First-principles data

| crystal | symmetry | system | functional | remark | result |
|---|---|---|---|---|---|
| AcHfIrO6 | P312 | - | HSE06 hybrid DFT | - | calculated band gap 1.67 eV |
| amorphous Ge44Sb20S36 | - | - | r2SCAN+rVV10 | a learned potential made the glass; its conductivities tend to be high | Cahill-Pohl minimum thermal conductivity at 300 K 0.44 W/(m K); Cahill-Pohl minimum thermal conductivity at high temperature 0.46 W/(m K); longitudinal speed of sound 3.31 km/s; transverse speed of sound 1.89 km/s |
| Fddd Sc2Te3(001) on Fm-3m K2S(110) | - | - | r2SCAN+rVV10 with HSE06 band edges | - | valence offset (film less substrate) 1.45 eV; conduction offset (film less substrate) -1.58 eV |
| Y3Pd4Si4 | Immm | - | r2SCAN meta-GGA | - | formation energy -1.00 eV per atom |
| CaGa2S2Te2 | C2 | - | r2SCAN+D3(BJ)-ATM | - | electron effective mass 0.49 electron masses |
| Ag2GaBi | R-3m | - | r2SCAN meta-GGA | - | permittivity at 633 nm (ε1) -14; permittivity at 633 nm (ε2) 16 |
| MoAl5 | P6322 | conduction electrons | HSE06 + SOC | - | Seebeck coefficient at 600 K (doping 1e+21 per cm³) 4 μV/K |
| Zr4ZnSnC2 | P-6m2 | - | r2SCAN meta-GGA | - | width of hyperbolic range 0.00 eV; mean interband ε2 from 800 to 2500 nm 34 |